First-principles data

crystal, symmetry, functional, hole effective mass along the heaviest direction [m0], "m*_DOS,h [m0]", VB effective density of states at 300 K [cm⁻³]
Ag3 Bi1 Cd2 O6, No. 12, HSE06 with spin–orbit coupling, 2.4, 6.7, 4.3e+20
Cu3AsSe2S2, C2, HSE06 with spin–orbit coupling, 1.0, 0.67, 1.4e+19